Computed values

Q: What does BEEF-vdW give for C1 Cr2 Ga1 (P6_3/mmc)?
A: The volume of the conventional unit cell is 90.88 Å³ and the number of atoms in the cell is 8.

Task: estimate the MS2 result for Zr2RuPd (Fm-3m).
Answer: volume of the conventional unit cell (16 atoms) 283.6 Å³ and volume per atom 17.73 Å³

Q: What does rVV10 give for La1 Rb2 S1 Sb1 Te3 (Pm)?
A: The cell volume (Z = 1) is 300.6 Å³.

Q: What does r²SCAN+rVV10 give for vacancy-ordered double perovskite Cs2PtCl6 (Fm-3m)?
A: The conventional cell volume is 1041 Å³ and the number of atoms in the cell is 36.

Q: What does r²SCAN+rVV10 give for Ce1 In1 Te2 (R-3m)?
A: The volume of the conventional unit cell (hexagonal axes) is 430.0 Å³, the number of atoms in the cell is 12 and the volume per atom is 35.83 Å³.

Task: estimate the rev-vdW-DF2 result for C2 Ge1 Si2 Sn1 (P3m1).
Answer: unit cell volume 92.09 Å³ and number of formula units Z 1

Q: What does SevenNet-0 (machine-learned potential) give for Ba1 Ni1 O6 Sb1 Sr1 (F-43m)?
A: The volume of the unit cell (Z = 4) is 537.9 Å³.

Task: estimate the r²SCAN+rVV10 result for RbNa2PmI6 (R3).
Answer: unit-cell volume (hexagonal axes) 1264 Å³ and number of formula units Z 3

Q: What does PBE give for Ba7 Cl10 Se2 (C2/m)?
A: The cell volume (38 atoms) is 1388 Å³.

Q: What does r²SCAN+rVV10 give for P4 Rb6 V1 (P6_3mc)?
A: The unit cell volume is 757.2 Å³ and the number of atoms in the cell is 22.

Task: estimate the r²SCAN+rVV10 result for Cl1 Ge1 H2 I1 (Pna2_1).
Answer: unit-cell volume 935.2 Å³ and number of atoms in the cell 40

Task: estimate the PBEsol result for Mg1 Pb1 (Pmma).
Answer: conventional cell volume 100.4 Å³, number of formula units Z 2 and volume per atom 25.09 Å³